AgCeCu2 (space group P63/mmc)
functional: PBEsol
E_form: -0.04 eV/atom

In2Pd9Ti (space group #123)
functional: r2SCAN
E_form: -0.56 eV/atom